Computed values

DFT (r2SCAN) run on YIrSbO (No. 129) finished: distance to the convex hull = 154 meV per atom, E_coh = 5.99 eV atom⁻¹, DOS at EF = 0.31 per eV per atom, γ_band = 2.92 mJ/(mol K²), ρ = 9.47 g/cm^3, ΔHf (incl. SOC) = -1.819 eV atom⁻¹